Calculated properties

| Crystal | Space group | Theory | Result |
|---|---|---|---|
| Mg2C3 | C2/m | HSE06 | unit cell volume 108.2 Å³; number of formula units Z 2 |
| Sr3CaAu2Sb2 | P-4m2 | SOGGA | unit cell volume 224.2 Å³; number of formula units Z 1 |
| C₁₃H₁₁Br₂N₂Sb | Cm | HSE06 | unit cell volume (58 atoms) 863.9 Å³ |
| Ca2Pd4AgSb3 | P-4m2 | r2SCAN | unit cell volume (10 atoms) 218.6 Å³ |
| Ti₃B₂C₂ | R-3m | r2SCAN | unit cell volume (hexagonal axes, Z = 3) 198.9 Å³ |
| TaNbW₂Co₈ | P3m1 | r2SCAN | unit cell volume 144.4 Å³; number of formula units Z 1 |
| BaLaZn₂Ga₂ | P-3m1 | HSE06 | unit cell volume (6 atoms) 156.8 Å³ |
| ScInTeSe | R3m | r2SCAN+rVV10 | unit cell volume (hexagonal axes) 331.2 Å³; number of atoms in the cell 12 |